crystal, symmetry, method, result
RbK2Cu2Cl6, C2/m, HSE, size of the largest magnetic moment inside any copper atomic sphere 0.35 μB
Ba7MnFe6F34, C2/m, HSE, size of the largest magnetic moment inside any manganese atomic sphere 4.17 μB; size of the largest magnetic moment inside any iron atomic sphere 4.10 μB; size of the largest magnetic moment inside any fluorine atomic sphere 0.10 μB
CsRbHgF6, P3m1, HSE, size of the largest magnetic moment inside any mercury atomic sphere 0.59 μB; size of the largest magnetic moment inside any fluorine atomic sphere 0.24 μB
K3MoCl6, P21/c, HSE, size of the largest magnetic moment inside any molybdenum atomic sphere 2.13 μB